crystal, symmetry, case, functional, remark, result
LaCuGa2Al, "I-4m2, #119", -, r2SCAN, -, absorption of a small sphere in water (400 to 700 nm) 13 μm²/μm³; absorption of a small sphere in water (700 to 1350 nm) 5.0 μm²/μm³
Co2C, Pnnm, -, r2SCAN, -, shear modulus 115 GPa; Young's modulus 299 GPa
In2B2N3Sb, "Imm2, #44", -, PBEsol, -, energy of formation 0.14 eV/atom
Fe(SeO4)Cl, "P4/nmm, #129", -, HSE06, -, sizes of the largest moments within atomic spheres (Fe) 4.01 μB
Cu23MnO24, P-1, -, r2SCAN+U, -, energy of formation -0.85 eV/atom
Na2PdPtIn4, Amm2, -, r2SCAN, -, permittivity at 633 nm (ε1) -11; permittivity at 633 nm (ε2) 16
Sc2WO6, "P321, #150", -, r2SCAN, -, mean phonon frequency (Sc) 261 cm-1; mean phonon frequency (W) 182 cm-1; mean phonon frequency (O) 454 cm-1
ScAsS3, "Pnma, #62", "interstitial S, in the growth that favours it most", r2SCAN+rVV10 with HSE06 band edges, further charges may be stable, formation energy with Fermi level at valence band top (charge +4) -0.13 eV; formation energy with Fermi level at valence band top (charge +3) -0.25 eV; formation energy with Fermi level at valence band top (charge +2) -0.38 eV; formation energy with Fermi level at valence band top (charge +1) 0.45 eV; formation energy with Fermi level at valence band top (charge 0) 1.17 eV; formation energy with Fermi level at valence band top (charge -1) 3.54 eV
rutile germanium dioxide, "P4_2/mnm, #136", Sb–vacancy defect pair (Sb_Ge–Va_O), r2SCAN, -, transition level above valence band (+3/+1) 0.28 eV
marcasite-type osmium diphosphide, "Pnnm, #58", at 600 K, r2SCAN, -, median free path (heat carriers) 72 nm; median speed (heat carriers) 3.7 km/s; median lifetime (heat carriers) 18 ps
HfAu2Mg, "P4/mmm, #123", -, r2SCAN-L, -, volume 18.6 Å³/atom
Cd3Hg3S2Se4, "P-3m1, #164", -, TM, -, density of states within about 0.4 eV of the Fermi level 0.312 states/eV per atom
ordered Mg0.5Cd0.5O, "Cm, #8", "vacant Cd site, site 2a at 0.51 0 0.51", r2SCAN with HSE06 band edges, -, unpaired electrons (charge -1) 1; unpaired electrons (charge -2) 0.00
Ag2Sb3Te3Se2, I4/mmm, -, r2SCAN+rVV10, -, states at Fermi level with spin-orbit coupling 0.31 per eV per atom
In3GaAsP3, "R3m, #160", -, HISS, -, calculated smallest direct gap 1.301 eV
Pr5Si2O8(SeO3)3F, "P-1, #2", "substitutional Zr impurity at the Pr site, site 2i at 0.35 0.47 0.26, in the growth that favours it most", r2SCAN with HSE06 band edges, -, formation energy with Fermi level in mid gap 1.81 eV
Mg16Al12F, "Cm, #8", -, r2SCAN, -, plasma frequency 3.54 eV; rms Fermi velocity 5.51 ×10⁵ m/s; resistivity times mean free path 23.5 ×10⁻¹⁶ Ω m²; lowest plasma frequency 3.40 eV; highest plasma frequency 3.62 eV; resistivity times mean free path along best axis 22.6 ×10⁻¹⁶ Ω m²
YMgB4, "Pbam, #55", -, r2SCAN, -, colour CIELAB (L*) 67; colour CIELAB (a*) 1; colour CIELAB (b*) 4; colour CIELAB (C*) 4
monoclinic strontium orthosilicate, -, -, r2SCAN, -, highest mode slope 5.8 cm-1/GPa; highest mode Gruneisen parameter 0.55; least Gruneisen parameter of modes from 50 cm-1 0.2; bulk modulus 91 GPa
Hg2(AsO4)F, "C2/c, #15", interstitial F, r2SCAN with HSE06 band edges, further charges may be stable, transition level above valence band (0/-1) 0.57 eV; transition level below conduction band (0/-1) 1.63 eV
MgHg7SSe7, "P3m1, #156", -, PBEsol, -, shear modulus (Hill average) 13.95 GPa; Young's modulus (Hill average) 38.38 GPa; elastic constant C11 71.42 GPa; elastic constant C12 45.44 GPa; elastic constant C13 36.67 GPa; elastic constant C33 81.31 GPa
cubic TiN(100) on orthorhombic BaBr2(100), -, -, r2SCAN+rVV10, this method failed a lab check: work of separation, work of separation 0.349 J/m²
C22H10Cl4N2, "P-1, #2", -, SOGGA, -, mean electron mass 2.28 m_e
La10Se19, P42/n, "Br on Se's site, site 2a at 0.25 0.25 0.25, in the growth that favours it most", r2SCAN+rVV10 with HSE06 band edges, -, formation energy with Fermi level in mid gap 0.14 eV
Al2Ni3As, "R-3m, #166", -, MACE-MPA-0 (machine-learned potential), -, lowest optical phonon at the zone centre (negative if imaginary) -111.4 cm⁻¹
LaHf2Co9, "R-3m, #166", -, r2SCAN, -, calculated band gap 0.00 eV
Ni2Pd3Cu, "P4/mmm, #123", -, r2SCAN, -, nearest neighbours (Ni–Pd) 2.59 Å; nearest neighbours (Pd–Cu) 2.63 Å
Ba2CoVO6, Fm-3m, -, PBEsol, "doubtful: the run may have ended in a false, metastable or unconverged electronic or spin state", density of states within about 0.4 eV of the Fermi level 0.457 states/eV per atom; spin polarisation near the Fermi level -38.44 %; shear modulus (Hill average) 62.36 GPa; Young's modulus (Hill average) 150.9 GPa; elastic constant C11 119.6 GPa; elastic constant C12 70.43 GPa
ScFe4Ga8, I4/mmm, -, r2SCAN + spin-orbit coupling, -, "orbital moments (spins along c, Fe) 0.061 μB"
BaSrMgP2, Cmc21, -, r2SCAN+rVV10, -, lattice thermal conductivity in its best direction at 300 K by the Boltzmann equation in r2SCAN 3.92 W/(m K)
La3SbS6, "Cmc2_1, #36", "substitutional Te impurity at the Sb site, in the growth that favours it most", r2SCAN+rVV10 with HSE06 band edges, -, formation energy with Fermi level in mid gap 0.55 eV
Cu3GaS4, "I-42m, #121", -, r2SCAN, -, least plasma energy over polarisations 3.61 eV; ratio of the second-greatest to the greatest of the three principal plasma energies 1; share of sunlight that a flat surface absorbs 51 %; transmittance of daylight through a film 200 nm thick 24 %; plasmonic quality −ε1/ε2 at 555 nm 0.00; reflectance at 555 nm 4 %